{"formula": "Ni2VS4", "sg": "Imma", "xc": "r²SCAN + SOC", "magnetocrystalline anisotropy energy [meV per magnetic atom]": 0.041, "magnetic polarization J (spin only) [T]": 0.12}
{"formula": "intermetallic VCr2Ir5", "sg": "Immm, #71", "xc": "r²SCAN + SOC", "magnetocrystalline anisotropy energy [meV per magnetic atom]": 0.13, "magnetic polarization J (spin only) [T]": 0.08}
{"formula": "intermetallic La2YFe9", "sg": "R-3m, #166", "xc": "r²SCAN + SOC", "magnetocrystalline anisotropy energy [meV per magnetic atom]": -0.066, "magnetic polarization J (spin only) [T]": 1.22}
{"formula": "KFeS2 (potassium iron disulfide)", "sg": "C2/c, #15", "xc": "r²SCAN + SOC", "magnetocrystalline anisotropy energy [meV per magnetic atom]": 0.028}